First-principles data

Q: What does r2SCAN with HSE06 band edges give for S on In's site in AgIn5S8 (F-43m) (site 16e at 0.63 0.63 0.63, in the growth that favours it most) (remark: further charges may be stable)?
A: The formation energy with the Fermi level at midgap is 1.22 eV.

Q: What does r2SCAN shifted to the HSE06 gap give for CeCs2F6 (P-3m1, no. 164)?
A: The absorption threshold for vertical transitions at α = 1 μm⁻¹ is 5.76 eV, the calculated absorption threshold measured from the band-gap energy is 0.30 eV, the absorption threshold for vertical transitions at α = 10 μm⁻¹ is 6.01 eV, the α at 589 nm (direct transitions only) is 0.00 per μm and the photovoltaic efficiency limit of a 0.5 μm film from direct optical transitions is 0.0 %.